DFT results

When ScAlO3 perovskite (Pnma) is calculated with G₀W₀@r2SCAN, the calculated G0W0 band gap is 7.71 eV.

When RaHfN2 (Cmce) is calculated with G₀W₀@r2SCAN, the calculated G0W0 band gap is 1.90 eV.